We ran DFT-PBEsol on TiZr2NbSi4 [Pmm2, No. 25] and found that its unit cell volume is 129.6 Å³, its number of atoms in the cell is 8 and its volume per atom is 16.20 Å³.
When Zn4STe3 [Cm] is calculated with DFT-PBEsol, the cell volume (16 atoms) is 408.6 Å³ and the volume per atom is 25.53 Å³.